DFT results

ScCu2In (space group Fm-3m, no. 225), fixed TiCu2In cell | PET-OMAD-S (machine-learned potential) | longitudinal sound velocity vl (polycrystalline): 5.241 km s⁻¹ | transverse acoustic velocity vT in polycrystalline form: 2.724 km s⁻¹ | Debye temperature from elastic constants: 371.1 K
CaTa4O11 (space group P6322) | r²SCAN | mass density: 7.58 g/cm³ | signed distance to the hull of all other phases (positive above): -13 meV atom⁻¹ | cohesive energy per atom: 7.29 eV atom⁻¹; vs experimental value: density = 7.58 g/cm³ (directly measured density)